BEEF-vdW run on A15 Cr3Ga [Pm-3n] finished: unit-cell volume = 97.60 Å³, number of formula units Z = 2, volume per atom = 12.20 Å³